DFT results

When cubic Fe3Si [Pm-3n] is calculated with MACE-MPA-0 (machine-learned potential), the unit cell volume (Z = 2) is 90.61 Å³.
When YPd [Cmcm] is calculated with r²SCAN, the unit cell volume (8 atoms) is 178.7 Å³ and the volume per atom is 22.34 Å³.
We ran PET-OMat-S (machine-learned potential) on MnZnS2 [P-3m1] (remark: not the ground state) and found that its unit cell volume is 68.69 Å³ and its number of atoms in the cell is 4.
When orthorhombic AgGeS2 [Pmn21] is calculated with r²SCAN, the unit cell volume (Z = 2) is 174.0 Å³.
We ran PBEsol on orthorhombic Mo5Pd [Cmmm] and found that its unit cell volume is 182.5 Å³ and its number of formula units Z is 2.
We ran r²SCAN on CaMg3Bi2N6 [P1] and found that its unit cell volume is 183.8 Å³ and its number of formula units Z is 1.
We ran WC on monoclinic CsRbK2Cl4 [P2/m] and found that its unit cell volume (8 atoms) is 271.0 Å³.
When monoclinic VMo2NbSe8 [P2/m] is calculated with PBEsol, the unit cell volume is 228.9 Å³ and the number of formula units Z is 1.